Calculated properties

Task: estimate the r2SCAN+U result for LuMnO3 [Pnma].
Answer: effective mass of holes in the b direction 1.7 m_0, m_h* (∥ a) 2.7 m_0 and hole effective mass along the c axis 4.8 m_0

Task: estimate the DFT-HSE06 result for rhombohedral thallium erbium zirconium selenide Tl₃Er₃ZrSe₈ [R3̄m] (remark: 4f levels left out).
Answer: calculated direct gap E_g^dir 1.21 eV, bandgap calculated with spin–orbit coupling (SOC) 1.15 eV and calculated SOC-corrected minimum direct gap 1.15 eV

Q: What does DFT-r2SCAN give for the (1 0 0) surface of cubic ScCu₂₄Al₇ intermetallic [Pm3̄m]?
A: The surface energy is 1.63 J/m2.

Task: estimate the DFT-HSE06 result for Ta-site W in corundum-type Mg₄Ta₂O₉ [P3̄c1] (remark: further charges may be stable).
Answer: PL FWHM (300 K, hole capture, initial charge 0) 0.79 eV

Task: estimate the DFT-r2SCAN result for trigonal barium magnesium molybdenum oxide BaMgMo₂O₈ [P3̄m1].
Answer: shear modulus of elasticity 24.4 GPa, modulus of elasticity 64.7 GPa, Poisson's ratio ν 0.32, density 3.96 g/cc, incompressibility K 59.5 GPa and elastic anisotropy (universal index) 0.44

Q: What does B3LYP give for cubic magnesium zinc selenide Mg₂₆ZnSe₂₇ [Fm3̄m]?
A: The magnetic moment is 0.00 μB/atom.

Q: What does DFT-r2SCAN give for trigonal Hf₃V₈Mo intermetallic [P3m1]?
A: The shear modulus of elasticity is 9.1 GPa, the modulus of elasticity is 26.9 GPa, the Poisson's ratio ν is 0.47, the density is 9.24 g/cc, the incompressibility K is 170 GPa and the elastic anisotropy (universal index) is 4.3.

Task: estimate the r2SCAN with HSE06 band edges result for O on Se's site in RuSe2 [Pa-3] (remark: further charges may be stable).
Answer: unpaired electron count at charge +4 0.00, unpaired electron count at charge +3 1 and unpaired electron count at charge 0 0.00

Task: estimate the r2SCAN+rVV10 result for In4SeS3 [Pmn21].
Answer: polar well depth ΔE per atom (upper bound) 40.4 meV atom⁻¹ and excess energy of the non-polar reference phase over the polar crystal 40.4 meV atom⁻¹

Q: What does DFT-r2SCAN give for tetragonal Cu₉ZnAl₂ intermetallic [P4/mmm]?
A: The shortest Cu–Al distance is 2.57 angstrom, the minimum Cu–Cu interatomic distance is 2.57 angstrom and the shortest Cu–Zn distance is 2.57 angstrom.

Task: estimate the DFT-r2SCAN result for monoclinic BiGeF₇ [P2₁].
Answer: average electron effective mass 0.90 m_0

Task: estimate the DFT-r2SCAN result for monoclinic MoFeNi intermetallic [C2/m].
Answer: plasma energy ħω_p 4.21 eV, square root of the mean-square Fermi velocity 3.46 ×10⁵ m/s, ρ_0λ product 10.8 ×10⁻¹⁶ Ω m², plasma frequency along the direction where it is lowest 3.77 eV, plasma frequency along the direction where it is highest 4.89 eV and product of resistivity and electron mean free path along the most favourable axis 8.76 ×10⁻¹⁶ Ω m²